Computed values

Compound; Space group; Method; Result
Nb; Cccm; PBEsol; "conventional cell volume (12 atoms) 215.3 Å³; volume per atom 17.94 Å³"
Sc6N5; C2/m; HSE06; conventional cell volume (Z = 2) 274.1 Å³